| formula | space group | method | result | experiment |
|---|---|---|---|---|
| copper mercury fluoride (Cu$_{4}$HgF$_{12}$) | Immm | DFT-r2SCAN | convex hull distance ΔE$_{hull}$ 3 meV atom⁻¹; cohesive energy per atom 3.28 eV atom⁻¹; total density of states (TDOS) at E$_{F}$ 0.09 per eV per atom; unenhanced Sommerfeld coefficient γ 3.7 mJ/(mol K²); volumetric mass density 5.18 g/cc; energy of formation including the spin-orbit interaction -1.709 eV atom⁻¹ | - |
| palladium arsenide (Pd$_{2}$As) | P$\bar{6}$2m | DFT-r2SCAN | convex hull distance ΔE$_{hull}$ 14 meV atom⁻¹; cohesive energy per atom 4.05 eV atom⁻¹; total density of states (TDOS) at E$_{F}$ 0.54 per eV per atom; unenhanced Sommerfeld coefficient γ 3.81 mJ/(mol K²); volumetric mass density 10.18 g/cc | density = 10.44 g/cm³ (β, Fe2P type (C22), X-ray density) |
| Ag-Zn-Al compound Ag$_{2}$Zn$_{2}$Al$_{3}$ | C2/m | DFT-r2SCAN | convex hull distance ΔE$_{hull}$ 64 meV atom⁻¹; cohesive energy per atom 2.75 eV atom⁻¹; total density of states (TDOS) at E$_{F}$ 0.26 per eV per atom; unenhanced Sommerfeld coefficient γ 4.34 mJ/(mol K²); volumetric mass density 6.22 g/cc | - |
| Sr3Pt2Sb4 | C2/m | r2SCAN+rVV10 | convex hull distance ΔE$_{hull}$ 97 meV atom⁻¹; cohesive energy per atom 4.16 eV atom⁻¹; total density of states (TDOS) at E$_{F}$ 0.36 per eV per atom; unenhanced Sommerfeld coefficient γ 7.65 mJ/(mol K²); volumetric mass density 7.69 g/cc; energy of formation including the spin-orbit interaction -0.897 eV atom⁻¹ | - |
| gold niobium telluride (AuNb$_{4}$Te$_{8}$) | R$\bar{3}$m | r2SCAN+rVV10 | convex hull distance ΔE$_{hull}$ 128 meV atom⁻¹; cohesive energy per atom 4.29 eV atom⁻¹; total density of states (TDOS) at E$_{F}$ 0.59 per eV per atom; unenhanced Sommerfeld coefficient γ 18.1 mJ/(mol K²); volumetric mass density 7.35 g/cc; energy of formation including the spin-orbit interaction -0.366 eV atom⁻¹ | - |
| Sc-Pd-Pt-In compound Sc$_{3}$PdPtIn$_{3}$ | P$\bar{6}$ | DFT-r2SCAN | convex hull distance ΔE$_{hull}$ 0.0 meV atom⁻¹; cohesive energy per atom 4.50 eV atom⁻¹; total density of states (TDOS) at E$_{F}$ 0.54 per eV per atom; unenhanced Sommerfeld coefficient γ 10.16 mJ/(mol K²); volumetric mass density 7.99 g/cc; energy of formation including the spin-orbit interaction -0.864 eV atom⁻¹ | - |
| Co-Ni compound CoNi$_{5}$ | P$\bar{6}$m2 | DFT-r2SCAN | convex hull distance ΔE$_{hull}$ 34 meV atom⁻¹; cohesive energy per atom 4.64 eV atom⁻¹; total density of states (TDOS) at E$_{F}$ 1.21 per eV per atom; unenhanced Sommerfeld coefficient γ 17.16 mJ/(mol K²); volumetric mass density 9.23 g/cc | - |
| Y-Mg-Cu compound YMg$_{2}$Cu$_{2}$ | P2$_{1}$/m | DFT-r2SCAN | convex hull distance ΔE$_{hull}$ 69 meV atom⁻¹; cohesive energy per atom 3.18 eV atom⁻¹; total density of states (TDOS) at E$_{F}$ 0.47 per eV per atom; unenhanced Sommerfeld coefficient γ 5.55 mJ/(mol K²); volumetric mass density 4.46 g/cc | - |
| Ni-Ir compound Ni$_{13}$Ir$_{3}$ | Amm2 | DFT-r2SCAN | convex hull distance ΔE$_{hull}$ 27 meV atom⁻¹; cohesive energy per atom 5.10 eV atom⁻¹; total density of states (TDOS) at E$_{F}$ 1.18 per eV per atom; unenhanced Sommerfeld coefficient γ 44.5 mJ/(mol K²); volumetric mass density 12.21 g/cc; energy of formation including the spin-orbit interaction 0.012 eV atom⁻¹ | - |
| Y$_{8}$Bi$_{3}$SbTe$_{4}$ | R$\bar{3}$m | r2SCAN+rVV10 | convex hull distance ΔE$_{hull}$ 6 meV atom⁻¹; cohesive energy per atom 4.86 eV atom⁻¹; total density of states (TDOS) at E$_{F}$ 0.39 per eV per atom; unenhanced Sommerfeld coefficient γ 14.7 mJ/(mol K²); volumetric mass density 6.85 g/cc; energy of formation including the spin-orbit interaction -1.392 eV atom⁻¹ | - |
| Ca-Ir-Ga compound Ca$_{4}$IrGa$_{12}$ | Im$\bar{3}$m | DFT-r2SCAN | convex hull distance ΔE$_{hull}$ 113 meV atom⁻¹; cohesive energy per atom 3.35 eV atom⁻¹; total density of states (TDOS) at E$_{F}$ 0.50 per eV per atom; unenhanced Sommerfeld coefficient γ 19.9 mJ/(mol K²); volumetric mass density 6.07 g/cc; energy of formation including the spin-orbit interaction -0.432 eV atom⁻¹ | - |
| yttrium niobium platinum germanide (Y$_{2}$NbPt$_{4}$Ge$_{3}$) | P$\bar{4}$m2 | DFT-r2SCAN | convex hull distance ΔE$_{hull}$ 64 meV atom⁻¹; cohesive energy per atom 5.84 eV atom⁻¹; total density of states (TDOS) at E$_{F}$ 0.57 per eV per atom; unenhanced Sommerfeld coefficient γ 13.4 mJ/(mol K²); volumetric mass density 11.27 g/cc; energy of formation including the spin-orbit interaction -0.924 eV atom⁻¹ | - |